First-principles data

## rhombohedral Ta$_{2}$W$_{4}$Ti in R$\bar{3}$m
HSE06 hybrid DFT results
unit cell volume (hexagonal axes, 21 atoms): 344.4 Å³
volume per atom: 16.40 Å³

## CsSH in I4/m
r²SCAN+rVV10 results
conventional cell volume (24 atoms): 604.6 Å³

## monoclinic Ca$_{12}$Al$_{8}$Sb$_{15}$As in Pm
r2SCAN meta-GGA results
unit cell volume: 1046 Å³
number of atoms in the cell: 36
volume per atom: 29.06 Å³

## C18H6Ca3O12 in R-3
r²SCAN+rVV10 results
unit-cell volume (hexagonal axes, 117 atoms): 1316 Å³

## orthorhombic BaCu$_{2}$P$_{4}$ in Fddd
HSE06 hybrid DFT results
unit-cell volume: 1189 Å³
number of atoms in the cell: 56

## cubic SnC$_{2}$N$_{4}$ in Pn$\bar{3}$m
r2SCAN meta-GGA results
volume of the conventional unit cell: 387.3 Å³
number of atoms in the cell: 14
volume per atom: 27.66 Å³

## tetragonal Ir$_{8}$Fe in I4/mmm
DFT (PBEsol) results
unit cell volume: 247.1 Å³
number of formula units Z: 2

## triclinic TlFe$_{7}$Mo$_{12}$O$_{48}$ in P1
r²SCAN+U results
conventional cell volume: 1127 Å³
number of atoms in the cell: 68

## LaNi2As2 in I4/mmm
rVV10 results
unit cell volume (10 atoms): 181.9 Å³

## HfZr2Li3 in I4/mmm
PET-OMAD-S (machine-learned potential) results
cell volume V (24 atoms): 430.4 Å³

## triclinic Ca$_{7}$Fe$_{8}$BTe$_{8}$O$_{48}$ in P1
r²SCAN+U results
unit-cell volume: 913.0 Å³
number of formula units Z: 1

## trigonal VSb$_{2}$O$_{6}$ in P$\bar{3}$1m
r²SCAN+U results
unit cell volume: 106.9 Å³
number of formula units Z: 1

## B2 ScRu in Pm-3m
DFT (PBEsol) results
cell volume (Z = 1): 31.75 Å³
volume per atom: 15.88 Å³

## monoclinic K$_{2}$U$_{2}$ZrS$_{6}$ in C2/m
r²SCAN+rVV10 results
unit cell volume (22 atoms): 600.8 Å³

## orthorhombic Ni$_{2}$SbAs in Pmmn
r2SCAN meta-GGA results
cell volume: 124.8 Å³
number of formula units Z: 2

## LiAu in R-3m
DFT (PBEsol) results
cell volume V (hexagonal axes): 91.12 Å³
number of atoms in the cell: 6

## monoclinic FeGa$_{2}$Al in P2/m
r2SCAN meta-GGA results
unit cell volume (Z = 8): 493.4 Å³

## rhombohedral YAl$_{3}$N$_{4}$ in R3m
r²SCAN+D3(BJ) results
cell volume V (hexagonal axes): 288.7 Å³
number of formula units Z: 3

## tetragonal Ba$_{2}$AlTaSe$_{6}$ in P4/mmm
PET-OMat-S (machine-learned potential) results
unit cell volume (10 atoms): 268.9 Å³

## trigonal Cu$_{2}$InAlO$_{4}$ in P$\bar{3}$m1
r²SCAN+rVV10 results
unit cell volume: 93.14 Å³
number of atoms in the cell: 8

## SnS in Pm-3m
rSCAN results
cell volume V: 43.96 Å³
number of atoms in the cell: 2

## hcp rhenium
r2SCAN meta-GGA results
cell volume V: 29.41 Å³
number of atoms in the cell: 2

## trigonal InAl$_{2}$P$_{3}$ in P3m1
PET-OMat-S (machine-learned potential) results
cell volume V: 135.6 Å³
number of formula units Z: 1
volume per atom: 22.60 Å³

## tetragonal TaMo$_{2}$ in I4/mmm
r2SCAN meta-GGA results
unit cell volume: 97.92 Å³
number of atoms in the cell: 6